DFT results

crystal & space group & case & functional & remark & result \\
\hline
cubic PdFe$_{4}$Nb & No. 216 & - & r2SCAN + SOC & - & orbital moment μ$_{L}$ of Nb for spins parallel to the a axis -0.032 μB; orbital moment μ$_{L}$ of Fe for spins parallel to the a axis 0.046 μB; orbital moment μ$_{L}$ of Pd for spins parallel to the a axis 0.037 μB \\
tetragonal HfY$_{2}$As$_{3}$ & No. 139 & - & DFT-r2SCAN & - & optical reflectivity R at 450 nm 38 %; optical reflectivity R at 550 nm 34 %; optical reflectivity R at 633 nm 33 %; optical reflectivity R at 650 nm 33 % \\
cubic triiron silicide (Fe$_{3}$Si) & No. 225 & -2.4% strain along the [001] axis, no transverse cell relaxation & HISS & doubtful; without LO-TO splitting & top zone-centre optical mode 349 cm-1 \\
tetragonal Pt$_{9}$V$_{2}$Mg & No. 123 & - & DFT-r2SCAN & - & ρλ product along the least favorable axis 23.7 ×10⁻¹⁶ Ω m² \\
orthorhombic barium zinc oxide (BaZnO$_{2}$) & No. 63 & - & DFT-PBEsol & - & ΔE$_{f}$ -2.10 eV per atom \\
Cu2Mn3O8 & C2/m & - & r2SCAN+U and HSE06 & - & maximum polar-mode LO frequency ω$_{LO}$ 717 cm-1 \\
Ra2UPuO6 & Fm-3m & - & r2SCAN+U shifted to the HSE06 gap & - & refractive index n (λ → ∞) 2.13; optical permittivity ε$_{opt}$ 4.53; 589 nm refractive index 2.26; energy at which direct absorption first reaches 1 per micrometre 2.69 eV; computed absorption onset energy minus bandgap 0.36 eV; energy at which direct absorption first reaches 10 per micrometre 2.94 eV \\
tetragonal Ni$_{47}$Ta$_{16}$ & No. 139 & spin polarization neglected & DFT-r2SCAN & - & mean atomic volume 12.1 A^3/atom \\
monoclinic Y$_{3}$ONS$_{2}$ & No. 12 & carbon-on-nitrogen substitution & r2SCAN with HSE06 band edges & - & ZPL (h⁺ capture at q = -1) 1.86 eV; reorganization energy for hole capture by the q = -1 defect 0.56 eV; mean phonon energy of the q → q + 1 hole-capture transition with q = -1 43 meV; HR factor S, lower limit (h⁺ capture, charge state -1) 13.2; classical barrier for nonradiative hole capture in charge state -1 0.75 eV; luminescence peak if a centre of charge -1 captures a hole radiatively 1.30 eV \\
Ti3Mo3Ge2Si & P-62m & +1% uniaxial strain along [0001] & mBEEF & - & mean atomic volume 15.2 A^3/atom \\
bixbyite diindium trioxide & No. 206 & interstitial gold (Au$_\text{i}$) diffusion, q = +3 & DFT-r2SCAN & - & E$_{mig}$ for 3D diffusion 1.44 eV \\
orthorhombic TaNiSr$_{4}$O$_{8}$ & No. 65 & - & r2SCAN+U & - & elastic modulus c$_{44}$ 64.0 GPa; elastic modulus c$_{55}$ 21.7 GPa; elastic modulus c$_{66}$ 62.2 GPa \\
CuTa2O6 & Immm & - & DFT-r2SCAN & - & Ta–O nearest-neighbor distance 1.94 Å; Cu–O nearest-neighbor distance 1.96 Å \\
AgB4O6F & C2 & - & r2SCAN+rVV10 & - & vibrational free energy F$_{vib}$ at T = 50 K 116 meV per atom; vibrational free energy F$_{vib}$ at T = 100 K 114 meV per atom; vibrational free energy F$_{vib}$ at T = 200 K 106 meV per atom; vibrational free energy F$_{vib}$ at T = 298 K 92 meV per atom; vibrational free energy F$_{vib}$ at T = 600 K 23 meV per atom; vibrational free energy F$_{vib}$ at T = 1000 K -116 meV per atom \\
monoclinic Mo$_{4}$Bi$_{2}$SrO$_{16}$ & No. 15 & - & DFT-r2SCAN & - & first-order pressure coefficient of the electronic gap -88.4 meV/GPa; computed change in band gap per unit volumetric strain 4.12 eV; computed volume deformation potential of the minimum direct band gap 4.17 eV; modulus of hydrostatic compression 46.6 GPa \\
Ti3Mn2Pd & P4/mmm & - & DFT-r2SCAN & - & shear modulus 77.1 GPa; tensile modulus 203 GPa; ν 0.32; ρ$_{calc}$ 7.21 g/cm^3; modulus of hydrostatic compression 186 GPa; universal anisotropy 0.68 \\